TeSe5 (space group C2)
functional: optB86b-vdW
cell volume V: 317.5 Å³
number of atoms in the cell: 12